r2SCAN gives Rb2NaRhI4Br2 [C2/m] a volume of the unit cell of 769.6 Å³ and a number of atoms in the cell of 20.
r2SCAN+U+rVV10 gives monoclinic VAgNO5 [P2_1/m] a volume of the unit cell (32 atoms) of 399.0 Å³.